Calculated properties

Calculations on Ca2YAgSe4 (space group P2/m, monoclinic) with r2SCAN+rVV10 yield a gap slope with pressure of -52.2 meV/GPa, a calculated gap slope with log volume of 3.17 eV, a calculated least direct gap slope with log volume of 2.16 eV and a hydrostatic bulk modulus of 60.8 GPa. With r2SCAN, we obtain for pyrochlore Ca2Ru2O7 a gap slope with pressure of -2.3 meV/GPa, a calculated gap slope with log volume of 0.39 eV, a calculated least direct gap slope with log volume of 0.27 eV, a log moment slope with log volume of 0.29 and a hydrostatic bulk modulus of 168 GPa. With r2SCAN, we obtain for Sr2GaGeN (space group P21/m) a gap slope with pressure of -8.6 meV/GPa, a calculated gap slope with log volume of 0.45 eV, a calculated least direct gap slope with log volume of 0.45 eV and a hydrostatic bulk modulus of 51.7 GPa. With r2SCAN, we obtain for ZnGaF5 (space group Immm, orthorhombic) a gap slope with pressure of 27.9 meV/GPa, a calculated gap slope with log volume of -2.97 eV, a calculated least direct gap slope with log volume of -3.59 eV and a hydrostatic bulk modulus of 106 GPa. With r2SCAN+rVV10, we obtain for SbNS (space group P21/c, monoclinic) a gap slope with pressure of -300 meV/GPa, a calculated gap slope with log volume of 1.91 eV, a calculated least direct gap slope with log volume of -0.95 eV and a hydrostatic bulk modulus of 6.4 GPa. Calculations on RhPBr2 (space group P3m1, trigonal) with r2SCAN+rVV10 yield a gap slope with pressure of -41.1 meV/GPa, a calculated gap slope with log volume of 1.56 eV, a calculated least direct gap slope with log volume of -0.02 eV and a hydrostatic bulk modulus of 37.9 GPa. Calculations on Zr2RuPtSb2 (space group I-42d, tetragonal) with r2SCAN yield a gap slope with pressure of 9.6 meV/GPa, a calculated gap slope with log volume of -1.43 eV, a calculated least direct gap slope with log volume of -1.09 eV and a hydrostatic bulk modulus of 149 GPa. With r2SCAN, we obtain for MgP3O9 (space group Cc, monoclinic) a gap slope with pressure of 101 meV/GPa, a calculated gap slope with log volume of -3.64 eV, a calculated least direct gap slope with log volume of -3.72 eV, a log moment slope with log volume of 0.12 and a hydrostatic bulk modulus of 36.1 GPa.